First-principles data

formula & space group & system & method & result \\
\hline
Y2Fe5Ni3B2 & P6mm & - & DFT-r2SCAN & magnitude of the B quadrupole coupling constant 0.265 MHz; highest nuclear quadrupole resonance frequency of boron 0.133 MHz \\
Nb$_{7}$B$_{6}$C$_{3}$ & Cmmm & (021) facet, top layer Nb, then Nb & DFT-r2SCAN & WF 4.3 eV \\